DFT results

Crystal  Symmetry  Method  Result
C2AS  P21  DFT-r2SCAN  elastic constant (C44) 79.2 GPa; elastic constant (C55) 43.2 GPa; elastic constant (C66) 34.8 GPa; elastic constant (C15) -0.3 GPa; elastic constant (C25) 1.5 GPa; elastic constant (C35) -3.6 GPa
Fe3NiP8  P2/m  DFT-r2SCAN  elastic constant (C44) 105 GPa; elastic constant (C55) 187 GPa; elastic constant (C66) 189 GPa; elastic constant (C15) -3.0 GPa; elastic constant (C25) -4.7 GPa; elastic constant (C35) 0.3 GPa
Ag3Hg2In3Te8  P-4  r2SCAN+rVV10  elastic constant (C16) 0.0 GPa
InB3O6  C2  DFT-r2SCAN  elastic constant (C11) 124 GPa; elastic constant (C12) 100 GPa; elastic constant (C13) 85.3 GPa; elastic constant (C22) 99.3 GPa; elastic constant (C23) 73.5 GPa; elastic constant (C33) 245 GPa
LiAl(CN2)2  Pbcn  DFT-r2SCAN  elastic constant (C11) 474 GPa; elastic constant (C12) 73.9 GPa; elastic constant (C13) 49.2 GPa; elastic constant (C22) 119 GPa; elastic constant (C23) 46.7 GPa; elastic constant (C33) 161 GPa
Fe2AsS3  Pm  DFT-r2SCAN  elastic constant (C44) 93.8 GPa; elastic constant (C55) 134 GPa; elastic constant (C66) 139 GPa; elastic constant (C15) 13.4 GPa; elastic constant (C25) 5.9 GPa; elastic constant (C35) -1.1 GPa
MgZn2N2  P-3m1  DFT-r2SCAN  elastic constant (C11) 273 GPa; elastic constant (C12) 108 GPa; elastic constant (C13) 91.0 GPa; elastic constant (C33) 194 GPa; elastic constant (C44) 76.2 GPa; elastic constant (C14) -45.9 GPa
V2Rh9Pd  P4/mmm  DFT-r2SCAN  elastic constant (C11) 405 GPa; elastic constant (C12) 207 GPa; elastic constant (C13) 192 GPa; elastic constant (C33) 415 GPa; elastic constant (C44) 175 GPa; elastic constant (C66) 202 GPa
Y4MgAu5  P4/mmm  DFT-r2SCAN  elastic constant (C11) 129 GPa; elastic constant (C12) 70.1 GPa; elastic constant (C13) 71.7 GPa; elastic constant (C33) 140 GPa; elastic constant (C44) 32.8 GPa; elastic constant (C66) 40.1 GPa
Sc4SnAsTe2  P2/m  DFT-r2SCAN  elastic constant (C11) 128 GPa; elastic constant (C12) 39.0 GPa; elastic constant (C13) 46.7 GPa; elastic constant (C22) 125 GPa; elastic constant (C23) 47.2 GPa; elastic constant (C33) 114 GPa
niobium dioxide  C2  DFT-r2SCAN  elastic constant (C11) 211 GPa; elastic constant (C12) 117 GPa; elastic constant (C13) 92.1 GPa; elastic constant (C22) 310 GPa; elastic constant (C23) 82.3 GPa; elastic constant (C33) 257 GPa
C2H9NO6P2  P-1  r2SCAN+rVV10  elastic constant (C45) -2.1 GPa; elastic constant (C46) -2.4 GPa; elastic constant (C56) 0.7 GPa
K2Pd(CN)4  P21/c  DFT-r2SCAN  elastic constant (C44) 5.8 GPa; elastic constant (C55) 3.6 GPa; elastic constant (C66) 4.8 GPa; elastic constant (C15) -1.9 GPa; elastic constant (C25) -2.5 GPa; elastic constant (C35) -2.6 GPa
C14H18Cl2N2O2  P-1  r2SCAN+rVV10  elastic constant (C44) 17.8 GPa; elastic constant (C55) 5.1 GPa; elastic constant (C66) 9.1 GPa; elastic constant (C14) -0.4 GPa; elastic constant (C15) -2.0 GPa; elastic constant (C16) 2.3 GPa
strontium disulfide  C2/c  r2SCAN+rVV10  elastic constant (C11) 93.1 GPa; elastic constant (C12) 31.6 GPa; elastic constant (C13) 27.1 GPa; elastic constant (C22) 66.4 GPa; elastic constant (C23) 37.4 GPa; elastic constant (C33) 70.2 GPa
Sc6GeC2S3  C2/m  DFT-r2SCAN  elastic constant (C46) -4.9 GPa
CaHfZrIr2  I-4m2  DFT-r2SCAN  elastic constant (C11) 159 GPa; elastic constant (C12) 116 GPa; elastic constant (C13) 101 GPa; elastic constant (C33) 199 GPa; elastic constant (C44) 29.8 GPa; elastic constant (C66) 54.3 GPa
KNaLiPS4  I-4  DFT-r2SCAN  elastic constant (C11) 59.6 GPa; elastic constant (C12) 20.2 GPa; elastic constant (C13) 18.3 GPa; elastic constant (C33) 34.4 GPa; elastic constant (C44) 15.4 GPa; elastic constant (C66) 12.5 GPa
CrMo2Se4S2  Pc  r2SCAN+rVV10  elastic constant (C44) 67.7 GPa; elastic constant (C55) 16.1 GPa; elastic constant (C66) 15.0 GPa; elastic constant (C15) -0.6 GPa; elastic constant (C25) -0.8 GPa; elastic constant (C35) -13.2 GPa
NiC8H12S4  P-1  r2SCAN+rVV10  elastic constant (C24) -12.2 GPa; elastic constant (C25) -4.5 GPa; elastic constant (C26) 6.6 GPa; elastic constant (C34) -0.3 GPa; elastic constant (C35) 0.1 GPa; elastic constant (C36) 0.2 GPa
MnZr2TiS6  R3  DFT-r2SCAN  elastic constant (C15) 3.2 GPa
Nb2PdSe2S4  C2/m  r2SCAN+rVV10  elastic constant (C46) -2.6 GPa
ZnSe  P42/mnm  DFT-r2SCAN  elastic constant (C11) 59.4 GPa; elastic constant (C12) 58.3 GPa; elastic constant (C13) 44.5 GPa; elastic constant (C33) 116 GPa; elastic constant (C44) 22.9 GPa; elastic constant (C66) 20.2 GPa
As2SeS2  P21/c  r2SCAN+rVV10  elastic constant (C44) 27.5 GPa; elastic constant (C55) 21.0 GPa; elastic constant (C66) 12.7 GPa; elastic constant (C15) -6.8 GPa; elastic constant (C25) -5.1 GPa; elastic constant (C35) -5.5 GPa